Calculated properties

Within DFT (PBEsol), La5SiTe4 (I4/m) is found to have a unit cell volume (20 atoms) of 640.3 Å³.

Within HSE06 hybrid DFT, chalcopyrite ZnGeSb2 (I-42d) is found to have a unit cell volume (Z = 4) of 457.9 Å³.

anatase HfO2 (I4_1/amd) was studied in r2SCAN meta-GGA, where its unit cell volume equals 165.7 Å³ and its number of atoms in the cell equals 12.

CGe2Si9 (P3m1) was studied in PET-MAD-S 1.6 (machine-learned potential), where its unit cell volume (Z = 1) equals 226.4 Å³.

Within DFT (PBEsol), B2 AlNi (Pm-3m) is found to have a unit cell volume of 23.44 Å³ and a number of formula units Z of 1.

Ni2IrPt2 (I4mm) was studied in r2SCAN meta-GGA, where its unit cell volume (Z = 2) equals 133.3 Å³.

PtScSn (P-62m) was studied in r2SCAN meta-GGA, where its unit cell volume equals 175.8 Å³ and its number of atoms in the cell equals 9.

HgMg2S4Zn (P3m1) was studied in PBEsol+D3(BJ), where its unit cell volume equals 174.0 Å³, its number of formula units Z equals 1 and its volume per atom equals 21.74 Å³.